Simulation summary

According to r²SCAN, La3Ni8Au (R3m) has a magnetization of 0.015 T and a P(EF) of -14 %.

At the r²SCAN level, Hg3Zr5 (P4/mmm, No. 123) shows a magnetization of 0.025 T and a P(EF) of 1 %.

According to r²SCAN, C4NaO12Zn3 (R32, No. 155) has a magnetization of 0.057 T and a P(EF) of -96 %.

At the r²SCAN level, Pd4Ti5W (P4/mmm, No. 123) shows a magnetization of 0.10 T and a P(EF) of -7 %.

At the r²SCAN level, Al4Ni15Pd (P4/mmm, No. 123) shows a magnetization of 0.32 T and a P(EF) of -50 %.

According to r²SCAN, NiPd3Pt4 (C2/m) has a magnetization of 0.28 T and a P(EF) of -22 %.

At the r²SCAN level, Ba12SrCa3 (P4/mmm) shows a magnetization of 0.008 T and a P(EF) of 18 %.

According to r²SCAN+U+rVV10, Cl6CsIn2V (P2_1/c, No. 14) has a magnetization of 0.081 T.

At the r²SCAN+rVV10 level, InNp2S6Tl3 (C2/m, No. 12) shows a magnetization of 0.30 T and a P(EF) of 100 %.

According to r²SCAN+rVV10, Ce2K2S6Ti (C2/m, No. 12) has a magnetization of 0.077 T and a P(EF) of 100 %.

At the r²SCAN+rVV10 level, Ca3P (Pnma, No. 62) shows a magnetization of 0.095 T and a P(EF) of 94 %.

At the r²SCAN+U level, Rb3Pu2Br8 (C2/m) shows a magnetization of 0.22 T and a P(EF) of 100 %.